[Boltzmann transport at a constant relaxation time (r2SCAN's bands fitted to HSE06's, with spin-orbit coupling)] thallium indium selenide (TlInSe₂) (R3m), temperature: 300, bands: hse06, doping: 19: Seebeck coefficient at 300 K and an electron concentration of 10¹⁹ cm⁻³ in the constant relaxation time approximation = -256 uV/K, m*_cond (10¹⁹ electrons/cm³, 300 K) = 0.24 m0, n-type complexity factor N_v*K* at 300 K and n = 10¹⁹ cm⁻³ = 5.2, (S²σ)_max for electron doping (CRTA, τ = 10 fs, T = 300 K) = 12.8 μW/(cm K²), maximum n-type power factor along the best axis at 300 K (τ = 10 fs) = 16.8 μW/(cm K²), thermoelectric power factor (PF) anisotropy ratio, best/worst axis, with electron doping optimized for the best axis (T = 300 K) = 1.6